First-principles data

1. W2IrB2 in Immm: DFT-r2SCAN interband ε2 (3 eV) 19, interband ε2 (5 eV) 13
2. Co2Ir3 in R-3m: DFT-r2SCAN interband ε2 (3 eV) 17, interband ε2 (5 eV) 6.4
3. YSc3Cu4 in P4/mmm, tetragonal: DFT-r2SCAN interband ε2 (3 eV) 7.2, interband ε2 (5 eV) 7.6
4. Ca3Ag7Ga4 in C2/m, monoclinic: DFT-r2SCAN interband ε2 (3 eV) 6.4, interband ε2 (5 eV) 4.7
5. AgAu3ZnGa in P21/m: DFT-r2SCAN interband ε2 (0.5 eV) 123, interband ε2 (0.75 eV) 77, interband ε2 (1 eV) 48, interband ε2 (1.25 eV) 35, interband ε2 (1.5 eV) 24, interband ε2 (2 eV) 15
6. La8Ir3PdTe4 in R-3m, rhombohedral: r²SCAN+rVV10 interband ε2 (0.5 eV) 9.1, interband ε2 (0.75 eV) 9.6, interband ε2 (1 eV) 9.2, interband ε2 (1.25 eV) 8.7, interband ε2 (1.5 eV) 6.3, interband ε2 (2 eV) 6.1
7. GaBi (gallium bismuthide) in Cmcm, orthorhombic: r²SCAN+rVV10 interband ε2 (0.5 eV) 86, interband ε2 (0.75 eV) 59, interband ε2 (1 eV) 38, interband ε2 (1.25 eV) 35, interband ε2 (1.5 eV) 32, interband ε2 (2 eV) 16
8. W2RhIr9 in P4/mmm, tetragonal: DFT-r2SCAN interband ε2 (3 eV) 28, interband ε2 (5 eV) 11
9. CuAl2-type Ta2Ni in I4/mcm, tetragonal: DFT-r2SCAN interband ε2 (0.5 eV) 64, interband ε2 (0.75 eV) 60, interband ε2 (1 eV) 48, interband ε2 (1.25 eV) 40, interband ε2 (1.5 eV) 36, interband ε2 (2 eV) 25
10. Sr2GeSi in P2_1/m, monoclinic: DFT-r2SCAN interband ε2 (3 eV) 13, interband ε2 (5 eV) 6.1
11. V2MnFe in Fm-3m, cubic: DFT-r2SCAN interband ε2 (3 eV) 18, interband ε2 (5 eV) 11
12. MgAu6Ge2 in C2/m, monoclinic: DFT-r2SCAN interband ε2 (0.5 eV) 94, interband ε2 (0.75 eV) 57, interband ε2 (1 eV) 44, interband ε2 (1.25 eV) 35, interband ε2 (1.5 eV) 27, interband ε2 (2 eV) 18
13. BaPt2Sn2 in P4/nmm, tetragonal: DFT-r2SCAN interband ε2 (3 eV) 5.9, interband ε2 (5 eV) 7.5
14. HfCu4Al8 in I4/mmm: DFT-r2SCAN interband ε2 (3 eV) 24, interband ε2 (5 eV) 7.3
15. AcCdSi in Imma, orthorhombic: DFT-r2SCAN interband ε2 (0.5 eV) 32, interband ε2 (0.75 eV) 29, interband ε2 (1 eV) 22, interband ε2 (1.25 eV) 19, interband ε2 (1.5 eV) 19, interband ε2 (2 eV) 19
16. BiSbAs in C2/m, monoclinic: r²SCAN+rVV10 interband ε2 (0.5 eV) 51, interband ε2 (0.75 eV) 44, interband ε2 (1 eV) 44, interband ε2 (1.25 eV) 47, interband ε2 (1.5 eV) 39, interband ε2 (2 eV) 34
17. LaIr4Zn in P-6m2: DFT-r2SCAN interband ε2 (0.5 eV) 92, interband ε2 (0.75 eV) 65, interband ε2 (1 eV) 52, interband ε2 (1.25 eV) 51, interband ε2 (1.5 eV) 33, interband ε2 (2 eV) 23
18. Y4Ag3Ga in R-3m: DFT-r2SCAN interband ε2 (0.5 eV) 52, interband ε2 (0.75 eV) 29, interband ε2 (1 eV) 18, interband ε2 (1.25 eV) 14, interband ε2 (1.5 eV) 13, interband ε2 (2 eV) 11
19. HfTiCoCu in F-43m, cubic: DFT-r2SCAN interband ε2 (0.5 eV) 59, interband ε2 (0.75 eV) 56, interband ε2 (1 eV) 33, interband ε2 (1.25 eV) 28, interband ε2 (1.5 eV) 18, interband ε2 (2 eV) 13
20. Ba5Pt5Zn2 in C2/m, monoclinic: DFT-r2SCAN interband ε2 (3 eV) 12, interband ε2 (5 eV) 5.0
21. K2Sc2Sb2S in I4/mmm, tetragonal: r²SCAN+rVV10 interband ε2 (3 eV) 8.1, interband ε2 (5 eV) 3.7
22. NbNiB3 in Cmcm, orthorhombic: DFT-r2SCAN interband ε2 (0.5 eV) 66, interband ε2 (0.75 eV) 51, interband ε2 (1 eV) 36, interband ε2 (1.25 eV) 32, interband ε2 (1.5 eV) 31, interband ε2 (2 eV) 25
23. BaIr3Zn2 in P6/mmm, hexagonal: DFT-r2SCAN interband ε2 (0.5 eV) 46, interband ε2 (0.75 eV) 54, interband ε2 (1 eV) 53, interband ε2 (1.25 eV) 45, interband ε2 (1.5 eV) 36, interband ε2 (2 eV) 23
24. ZrPd6Al in P4/mmm, tetragonal: DFT-r2SCAN interband ε2 (3 eV) 14, interband ε2 (5 eV) 7.6
25. CaSc5Bi6 in C2/m, monoclinic: r²SCAN+rVV10 interband ε2 (3 eV) 14, interband ε2 (5 eV) 9.8
26. Cu2Ag5 in C2/m, monoclinic: DFT-r2SCAN interband ε2 (3 eV) 3.9, interband ε2 (5 eV) 4.0
27. SrAg in Pnma, orthorhombic: DFT-r2SCAN interband ε2 (3 eV) 3.5, interband ε2 (5 eV) 2.5
28. NiRh2Zn in P4/mmm: DFT-r2SCAN interband ε2 (0.5 eV) 96, interband ε2 (0.75 eV) 86, interband ε2 (1 eV) 65, interband ε2 (1.25 eV) 47, interband ε2 (1.5 eV) 30, interband ε2 (2 eV) 19
29. Sc2InN in Cmcm, orthorhombic: DFT-r2SCAN interband ε2 (3 eV) 14, interband ε2 (5 eV) 7.8
30. La2Au3Zn in Fmmm: DFT-r2SCAN interband ε2 (0.5 eV) 64, interband ε2 (0.75 eV) 62, interband ε2 (1 eV) 40, interband ε2 (1.25 eV) 29, interband ε2 (1.5 eV) 22, interband ε2 (2 eV) 8.0
31. La2Ni3Ga6 in P-62m: DFT-r2SCAN interband ε2 (3 eV) 14, interband ε2 (5 eV) 9.0
32. Na9Sn4 in P6_3/mmc, hexagonal: DFT-r2SCAN interband ε2 (0.5 eV) 10, interband ε2 (0.75 eV) 14, interband ε2 (1 eV) 9.7, interband ε2 (1.25 eV) 11, interband ε2 (1.5 eV) 9.9, interband ε2 (2 eV) 12